Calculated properties

Si₄GeSn₃ (space group P2), As_Sn (next to 2 Si and 2 Sn), 1-in-12 replacement by DFT (LDA) (remark: doubtful) => average DOS within approximately ±0.4 eV of the Fermi level 0.136 states/eV per atom